Compound, Symmetry, Method, Cell volume per atom [Å^3/atom]
C₉H₁₆B₉CoP₂, P1̄, r²SCAN+rVV10, 9.7